Crystal	Space group	Method	Cell volume (Z = 2) [Å³]
CaRuFeP2	I-4m2	DFT-PBEsol	148.1